PBE predicts that double perovskite cesium sodium scandium chloride (No. 225) has a volume of the conventional unit cell (40 atoms) of 1226 Å³. r2SCAN gives Hf3Co2In3 (No. 189) a unit cell volume of 148.5 Å³ and a number of atoms in the cell of 8. r²SCAN+U gives NiBO3 (No. 148) a unit cell volume (hexagonal axes) of 250.5 Å³, a number of atoms in the cell of 30 and a volume per atom of 8.350 Å³. HSE03 gives Au2Cd3 (P-3m1) a conventional cell volume of 107.8 Å³, a number of formula units Z of 1 and a volume per atom of 21.55 Å³.